Crystal & Symmetry & System & Method & Remark & E$_{form}$ (E$_{F}$ at midgap) [eV] \\
\hline
potassium platinum sulfide (KPt$_{2}$S$_{3}$) & R-3m & missing Pt atom, Wyckoff site 9e at 0.5, 0, 0, growth conditions giving the lowest defect formation energy & r2SCAN with HSE06 band edges & further charges may be stable & 1.32 \\